According to r²SCAN, Na2PSeS2 (space group C2/m) has a mean electron mass of 0.66 m_e. At the r²SCAN level, pseudowollastonite-type barium germanate (space group C2/c) shows a mean electron mass of 0.47 m_e.